Simulation summary

rocksalt barium monotelluride in Fm-3m was studied in r2SCAN meta-GGA, where its volume of the unit cell equals 352.3 Å³ and its number of formula units Z equals 4.
Within r2SCAN meta-GGA, Co3NiPt5 in Cmcm is found to have a volume of the unit cell of 487.8 Å³ and a number of atoms in the cell of 36.
the copper platinum sulfide CuPt2S4 in P2/m was studied in r2SCAN meta-GGA, where its cell volume equals 250.7 Å³ and its number of atoms in the cell equals 14.
Within r2SCAN meta-GGA, CaAl2O4 in P21/m is found to have a volume of the unit cell (Z = 2) of 150.8 Å³.
Within r2SCAN meta-GGA, the sodium zirconium vanadium selenide Na3ZrV2Se6 in C2/m is found to have a volume of the conventional unit cell of 522.2 Å³ and a number of formula units Z of 2.
Within r2SCAN+rVV10, C7H8O3 in P-1 is found to have a volume of the unit cell (Z = 2) of 310.0 Å³.
Ag16InB15O32 in P1 was studied in r2SCANh, where its volume of the conventional unit cell (64 atoms) equals 887.0 Å³ and its volume per atom equals 13.86 Å³.
Within DFT (PBEsol), C15 HfZn2 is found to have a unit cell volume of 378.1 Å³, a number of formula units Z of 8 and a volume per atom of 15.75 Å³.
PbZn4Te2Se3 in Cm was studied in HSEsol+SOC, where its conventional cell volume equals 534.4 Å³ and its number of formula units Z equals 2.
2H-aluminum monophosphide was studied in DFT (PBE), where its unit cell volume (4 atoms) equals 83.63 Å³ and its volume per atom equals 20.91 Å³.
Within DFT (PBE), SiGe in I-4m2 is found to have a volume of the conventional unit cell of 69.20 Å³ and a number of atoms in the cell of 4.
PtPd2Te3Se3 in P3m1 was studied in DFT (PBEsol), where its unit-cell volume (9 atoms) equals 193.8 Å³.
Within r2SCAN meta-GGA, the scandium copper aluminum germanide Sc3CuAl3Ge2 in P-62m is found to have a unit cell volume of 154.6 Å³ and a number of formula units Z of 1.
the calcium vanadium nickel arsenide CaVNiAs2 in I-4m2 was studied in N12, where its conventional cell volume equals 168.4 Å³ and its number of formula units Z equals 2.
Within PBE+D3(BJ), W2MoReS8 in P-6m2 is found to have a cell volume V of 206.6 Å³, a number of atoms in the cell of 12 and a volume per atom of 17.22 Å³.
Within DFT (PBEsol), wurtzite carborundum is found to have a unit cell volume (4 atoms) of 41.43 Å³.
rutile magnesium difluoride in P4_2/mnm was studied in DFT (PBEsol), where its cell volume V (Z = 2) equals 66.00 Å³ and its volume per atom equals 11.00 Å³.
Within DFT (PBEsol), Rb3BrI2 in P4/mmm is found to have a volume of the unit cell (Z = 1) of 233.1 Å³ and a volume per atom of 38.85 Å³.
Within r2SCAN meta-GGA, the calcium zinc silicide CaZn11Si in C2/m is found to have a conventional cell volume of 400.1 Å³ and a number of atoms in the cell of 26.
1T-titanium disulphide was studied in optB86b-vdW, where its conventional cell volume equals 56.49 Å³ and its number of formula units Z equals 1.
Within r2SCAN+rVV10, the sodium lithium zinc sulfide NaLiZnS2 in P3m1 is found to have a conventional cell volume of 89.55 Å³, a number of formula units Z of 1 and a volume per atom of 17.91 Å³.
Ba15AgCu8W8O48 in Pmm2 was studied in r2SCAN+U, where its volume of the conventional unit cell equals 1082 Å³ and its number of formula units Z equals 1.
Within DFT (PBE), RbO4I in F-43m is found to have a unit-cell volume of 614.6 Å³ and a number of formula units Z of 4.
Within DFT (PBEsol), the Al-Cu compound AlCu in R-3m is found to have a unit cell volume (hexagonal axes) of 80.60 Å³ and a number of formula units Z of 3.
the Na-Tl compound NaTl3 in P2/m was studied in r2SCAN meta-GGA, where its volume of the conventional unit cell (Z = 1) equals 115.4 Å³ and its volume per atom equals 28.86 Å³.
Within MACE-MPA-0+D3(BJ) (machine-learned potential), BaAg2SiTe3Se in Cmm2 is found to have a unit cell volume of 938.2 Å³ and a number of atoms in the cell of 32.
Within r2SCAN+rVV10, gallium orthotantalate in C2/m is found to have a cell volume V of 296.4 Å³, a number of atoms in the cell of 24 and a volume per atom of 12.35 Å³.
Within DFT (PBEsol), the lead silicide PbSi5 in C2/m is found to have a cell volume of 545.2 Å³, a number of formula units Z of 4 and a volume per atom of 22.72 Å³.
the cobalt nickel silicide CoNi4Si10 in Immm was studied in DFT (PBE), where its cell volume V equals 397.1 Å³ and its number of formula units Z equals 2.
Within r2SCAN meta-GGA, In7N2P2Sb3 in R3m is found to have a cell volume (hexagonal axes) of 1105 Å³, a number of formula units Z of 3 and a volume per atom of 26.30 Å³.
CaYAsS in R3m was studied in r2SCAN meta-GGA, where its unit cell volume (hexagonal axes, Z = 3) equals 291.6 Å³.
Within rev-vdW-DF2, SbSe in Cm is found to have a unit-cell volume of 231.0 Å³ and a number of atoms in the cell of 8.